Computed values

compound; symmetry; case; method; remark; result
titanium aluminum oxide (Ti3Al2O); P4132, #213; -; DFT (r2SCAN); -; "plasma frequency 1.66 eV; rms Fermi velocity 1.90 ×10⁵ m/s; resistivity times mean free path 37.2 ×10⁻¹⁶ Ω m²"
barium rhenium hydride (Ba2ReH7); Cm, #8; -; HISS+SOC; -; calculated band gap 2.64 eV
arsenopyrite-type FeAsTe; -; -; AMSET without the carriers' screening of phonons (r²SCAN's bands fitted to HSE06's, with spin-orbit coupling); -; "mobility of electrons at 600 K by AMSET 16 cm²/(V s); peak power factor with electrons at 600 K by AMSET 81.5 μW/(cm K²); Seebeck coefficient with 10¹⁹ electrons per cm³ at 600 K by AMSET -587 μV/K; peak figure of merit with electrons at 600 K for an assumed lattice 2.01; mobility of electrons at 600 K by AMSET along the second-best axis 15 cm²/(V s); rate at which polar phonons scatter electrons in the pure crystal at 600 K 61.2 per ps"
Ca4Sb2Te; I-42d; holes; r²SCAN with spin–orbit coupling; -; "highest power factor over relaxation time (300 K) 3.6 ×10¹⁰ W/(m K² s); highest power factor over relaxation time (600 K) 10 ×10¹⁰ W/(m K² s); highest power factor over relaxation time (900 K) 17 ×10¹⁰ W/(m K² s)"
C24H20Si; P-421c, #114; (110) plane strained biaxially by -0.5%; HSE06+D3; -; "calculated smallest direct gap 5.159 eV; energy relative to the unstrained cell -0.009 meV/atom; mean in-plane stress, positive in tension -0.062 GPa"
Rh5Zn2Sn; I4/mmm; -; DFT (r2SCAN); -; "width of hyperbolic range 0.00 eV; mean interband ε2 from 800 to 2500 nm 55"
Ba2CuS3; Cmc21; -; DFT (r2SCAN); -; volume 26.5 Å³ per atom
In2Ga3P2As3; Imm2, #44; -; HSEsol; -; calculated band gap 1.19 eV
copper gallium aluminum selenide (Cu3GaAl2Se6); C2, #5; Si replacing Ga (SiGa); DD-RSH-CAM; further charges may be stable; "transition level above valence band (+1/-1) 2.21 eV; transition level below conduction band (+1/-1) 0.39 eV"
Cu2ZnGeS2Te2; C2, #5; (001) in-plane biaxial strain of +2.4%, no out-of-plane cell relaxation; DFT-PBEsol; -; "energy relative to the unstrained cell 11.67 meV/atom; mean in-plane stress, positive in tension 3.342 GPa"
InTa2Se4; Imm2; -; r²SCAN+rVV10; -; "field gradient Vzz (In) -1.83 ×10²¹ V/m²; field gradient's asymmetry (In) 0.86; quadrupole coupling size (In) 34.1 MHz; highest NQR line (In) 5.33 MHz; field gradient Vzz (Ta) -10.3 ×10²¹ V/m²; field gradient's asymmetry (Ta) 0.02"
AlGeTe3; R-3; -; hybrid DFT (HSE06); -; calculated band gap 1.70 eV
Rh-Pd-Ga compound RhPd2Ga8; C2/m, #12; -; DFT (r2SCAN); -; formation energy -0.36 eV per atom
erbium aluminum carbide (Er3AlC); Pm-3m, #221; -; DFT (r2SCAN); metallic, and in good metals electrons carry most of the heat; "bulk over shear modulus 1.20; longitudinal sound speed 4.85 km/s; transverse sound speed 3.05 km/s; mean sound speed 3.36 km/s; Debye temperature 356 K; minimum lattice thermal conductivity 0.77 W/(m K)"
strontium gold gallium germanide (Sr2Au4GaGe3); P-4m2, #115; -; DFT (r2SCAN); -; "interband ε2 (0.5 eV) 55; interband ε2 (0.75 eV) 37; interband ε2 (1 eV) 23; interband ε2 (1.25 eV) 18; interband ε2 (1.5 eV) 19; interband ε2 (2 eV) 13"
Sc-Ni-Rh compound Sc2NiRh; P4/mmm, #123; -; DFT (r2SCAN); -; "field gradient Vzz (Sc) -0.33 ×10²¹ V/m²; field gradient's asymmetry (Sc) 0.00; quadrupole coupling size (Sc) 1.75 MHz; highest NQR line (Sc) 0.375 MHz; field gradient Vzz (Ni) 0.40 ×10²¹ V/m²; field gradient's asymmetry (Ni) 0.00"